First-principles data

crystal, symmetry, functional, result
Ti3Ni2Al, Pmc21, r²SCAN, bulk resistivity times mean free path along the axis where the product is largest 70.3 ×10⁻¹⁶ Ω m²
Hf2MnRu, P4/mmm, r²SCAN, bulk resistivity times mean free path along the axis where the product is largest 22.4 ×10⁻¹⁶ Ω m²
CrCo2Ni6, Fmmm, r²SCAN, bulk resistivity times mean free path along the axis where the product is largest 11.7 ×10⁻¹⁶ Ω m²; degree of transport spin polarisation 20 %
TaTe2, R-3m, r²SCAN+rVV10, bulk resistivity times mean free path along the axis where the product is largest 49.3 ×10⁻¹⁶ Ω m²
BaMgGa3, I-4m2, r²SCAN, bulk resistivity times mean free path along the axis where the product is largest 26.3 ×10⁻¹⁶ Ω m²
Zr3Cu2Zn, Cmmm, r²SCAN, bulk resistivity times mean free path along the axis where the product is largest 19.4 ×10⁻¹⁶ Ω m²; degree of transport spin polarisation -26 %
BaAuIn2Ga, I4mm, r²SCAN, bulk resistivity times mean free path along the axis where the product is largest 20.3 ×10⁻¹⁶ Ω m²
RhPt5B3, C2/m, r²SCAN, bulk resistivity times mean free path along the axis where the product is largest 31.4 ×10⁻¹⁶ Ω m²
Ca2Au5Si, I4mm, r²SCAN, bulk resistivity times mean free path along the axis where the product is largest 44.6 ×10⁻¹⁶ Ω m²
Rh2PtIn, I4/mmm, r²SCAN, bulk resistivity times mean free path along the axis where the product is largest 16.2 ×10⁻¹⁶ Ω m²; degree of transport spin polarisation 42 %
La2CoNiSi4, Amm2, r²SCAN, bulk resistivity times mean free path along the axis where the product is largest 47.4 ×10⁻¹⁶ Ω m²
TiAgZnIn, P4mm, r²SCAN, bulk resistivity times mean free path along the axis where the product is largest 33.7 ×10⁻¹⁶ Ω m²